DFT results

We ran MGGAC on DyPtSb (space group I-4m2) (at 6 GPa) and found that its net spin moment is 0.00 μB/atom.

When the silver aluminate (10$\bar{1}$0)/barium magnesium fluoride (010) interface is calculated with r2SCAN+rVV10 with HSE06 band edges, the band offset VBM(AgAlO$_{2}$) − VBM(BaMgF$_{4}$) is 4.61 eV and the band offset CBM(AgAlO$_{2}$) − CBM(BaMgF$_{4}$) is -1.97 eV.

When YMg14Co (space group Pm) is calculated with r²SCAN, the largest local spin moment inside an integration sphere is 1.87 Bohr magnetons.

When interstitial Sr in Sr4SeS3 (space group C2/m) (in the growth that favours it most) is calculated with r2SCAN+rVV10 with HSE06 band edges (remark: further charges may be stable), the defect formation energy at mid-gap is 2.06 eV.

When CaHfN$_{2}$ (space group P4/nmm) is calculated with r²SCAN, the bulk modulus B is 126 GPa.

We ran HSE on Zr$_{3}$VAu$_{2}$ (space group Cm) and found that its DOS within ~0.2 eV of E$_{F}$ is 0.529 states/eV per atom.

When Ba2Bi2O7 (space group Imma) is calculated with r²SCAN, the single-axis rms displacement u$_{rms}$ (Ba, 298 K) is 0.097 Å, the single-axis rms displacement u$_{rms}$ (Bi, 298 K) is 0.062 Å and the single-axis rms displacement u$_{rms}$ (O, 298 K) is 0.096 Å.

When MgRhSn (space group P-62m) is calculated with r²SCAN, the D(E$_{F}$) with spin-orbit interaction is 0.43 per eV per atom.

We ran r²SCAN on Sr$_{3}$LaAg$_{4}$ (space group P4/mmm) (remark: metallic, and in good metals electrons carry most of the heat) and found that its Pugh's ductility index (B/G) is 2.16, its speed of sound (longitudinal) is 3.09 km s⁻¹, its speed of sound (transverse waves) is 1.65 km s⁻¹, its v$_{m}$ is 1.85 km s⁻¹, its Θ$_{D}$ is 179 K and its κ$_{L}$,min is 0.38 W/mK.

When CdSiCl$_{6}$ (space group R$\bar{3}$) is calculated with DD-r2SCANH, the calculated direct gap E$_{g}$,dir is 4.846 eV.

When Ba$_{2}$V$_{4}$Te$_{3}$O$_{18}$ (space group C2/c) is calculated with HSEsol, the formation enthalpy is -2.18 eV/atom.

We ran HSE on RaLaCoIrO$_{6}$ (space group P1) and found that its calculated band-gap energy is 1.23 eV.

We ran r2SCAN+rVV10 on Sr$_{2}$PtAl (space group R3m) (remark: metallic, and in good metals electrons carry most of the heat) and found that its Pugh's ductility index (B/G) is 4.14, its speed of sound (longitudinal) is 2.76 km s⁻¹, its speed of sound (transverse waves) is 1.18 km s⁻¹, its v$_{m}$ is 1.34 km s⁻¹, its Θ$_{D}$ is 123 K and its κ$_{L}$,min is 0.27 W/mK.

We ran r2SCAN+rVV10 on Ba$_{3}$GaSb$_{3}$ (space group Pnma) and found that its electron DOS effective mass is 0.78 mₑ, its effective density of states in the conduction band at 300 K is 1.7e+19 cm⁻³, its energy distance from the lowest conduction band to the next is 0.11 eV, its hole effective mass is 0.72 mₑ, its valence band DOS mass is 1.5 mₑ and its valence-band effective DOS at 300 K is 4.4e+19 cm⁻³.

We ran HSE on Ca$_{3}$MgRh$_{8}$ (space group R3m) and found that its calculated band-gap energy is 0.00 eV.

When CaYAlO4 (space group I4mm) is calculated with r²SCAN, the closest Al–O contact distance is 1.82 Å, the closest Ca–O contact distance is 2.23 Å and the closest Y–O contact distance is 2.23 Å.

When Sc$_{3}$Ir$_{4}$Ga (space group R$\bar{3}$m) is calculated with r²SCAN, the plasmonic figure of merit −ε′/ε″ at 633 nm is 0.15, the solar energy absorption of an opaque layer is 41 %, the visible light transmission (VLT) through a 10 nm film is 30 %, the energy width ΔE of the hyperbolic window is 0.00 eV and the interband ε$_{2}$ averaged over 800–2500 nm is 66.

We ran PET-MAD-S 1.6+D3(BJ) (machine-learned potential) on BaYSe$_{2}$H (space group P4/mmm) (remark: without LO-TO splitting) and found that its ω$_{max}$(Γ) is 1423 1/cm.

We ran r2SCAN+rVV10 shifted to the HSE06 gap on NaCeTeSe (space group R3m) and found that its calculated optical absorption onset relative to E$_{g}$ is 0.16 eV, its direct-transition absorption onset at α = 10 × 10⁴ cm⁻¹ is 3.83 eV, its optical absorption coefficient for vertical transitions at a wavelength of 589 nm is 0.00 per μm and its theoretical maximum power conversion efficiency of a 0.5 μm thick solar cell from direct absorption is 8.5 %.

When CaLa$_{2}$MgRu (space group P4/mmm) is calculated with r²SCAN, the absorption cross section per particle volume (C$_{abs}$/V) for a small sphere immersed in water, 400 to 700 nm is 28 μm²/μm³ and the absorption cross section per particle volume (C$_{abs}$/V) for a small sphere immersed in water, 700 to 1350 nm is 5.6 μm²/μm³.

When Mg$_{2}$Al$_{2}$Se$_{3}$Te$_{2}$ (space group P$\bar{3}$m1) is calculated with LDA+U, the lowest Γ-point phonon frequency excluding acoustic modes (imaginary reported as negative) is 31.19 1/cm.

We ran r²SCAN on BiPtF$_{7}$ (space group P2$_{1}$/c) and found that its bulk modulus B is 48 GPa.

When Y$_{2}$CoNiGa$_{4}$ (space group Amm2) is calculated with r²SCAN (remark: metallic, and in good metals electrons carry most of the heat), the Pugh's ductility index (B/G) is 2.00, the speed of sound (longitudinal) is 4.83 km s⁻¹, the speed of sound (transverse waves) is 2.65 km s⁻¹, the v$_{m}$ is 2.95 km s⁻¹, the Θ$_{D}$ is 340 K and the κ$_{L}$,min is 0.85 W/mK.

We ran r2SCAN+D3(BJ)-ATM on Zn$_{3}$SbI$_{3}$ (space group Pm) and found that its lowest Γ-point phonon frequency excluding acoustic modes (imaginary reported as negative) is 33.16 1/cm, its ε$_{∞}$ (isotropic average) is 5.758 and its zero-frequency electronic refractive index (directional average) is 2.400.